Simulation summary

r2SCAN0 run on rhombohedral thorium nitride (Th3N4) (R-3m, #166) finished: calculated smallest direct gap = 3.77 eV
r2SCAN+U run on monoclinic thallium plutonium fluoride (Tl3PuF7) (Cm, #8) finished: calculated smallest direct gap = 2.10 eV, calculated band gap with SOC = 2.16 eV
r²SCAN run on orthorhombic hafnium tantalum nitride (HfTaN3) (Pnma, #62) finished: calculated smallest direct gap = 1.55 eV
HSE run on orthorhombic copper platinum oxide (CuPtO3) (Cmmm, #65) finished: calculated smallest direct gap = 2.24 eV